DFT results

1. monoclinic intermetallic Ca3Pd4Bi2 (C2/m, No. 12): PET-OMat-S (machine-learned potential) volume of the unit cell 436.5 Å³, number of atoms in the cell 18, volume per atom 24.25 Å³
2. rhombohedral Bi1 In1 Sb2 Te6 (R3m, No. 160): r2SCAN+D3(BJ) cell volume (hexagonal axes, 30 atoms) 986.8 Å³, volume per atom 32.89 Å³
3. monoclinic CdAl2SnN4 (cadmium aluminum tin nitride) (Pc, No. 7): r2SCAN+rVV10 volume of the conventional unit cell 201.8 Å³, number of atoms in the cell 16, volume per atom 12.61 Å³
4. orthorhombic intermetallic CaAuZn2Sn (Fmm2, No. 42): PBEsol cell volume (20 atoms) 416.9 Å³
5. PbWO5 (Cm): AM05 unit cell volume (14 atoms) 217.1 Å³, volume per atom 15.51 Å³
6. vacancy-ordered double perovskite Rb2TeBr6 (Fm-3m): WC cell volume V (Z = 4) 1240 Å³
7. TiIrCo2 (P4/mmm): SCAN volume of the unit cell (Z = 1) 48.00 Å³
8. ZrCuAl2 (P4/mmm): LDA conventional cell volume 61.94 Å³, number of formula units Z 1